DFT results

| crystal | space group | theory | hull distance [meV atom⁻¹] | cohesive energy of the solid [eV atom⁻¹] | N(EF) [per eV per atom] | unrenormalized Sommerfeld coefficient γ0 [mJ/(mol K²)] | density [g/cm³] |
|---|---|---|---|---|---|---|---|
| Sr4CuIn3 | Pmm2, No. 25 | r²SCAN | 53 | 2.68 | 0.58 | 10.88 | 4.57 |
| Sc11Mg9Co4 | Cmmm, No. 65 | r²SCAN | 61 | 3.38 | 0.68 | 38.6 | 3.16 |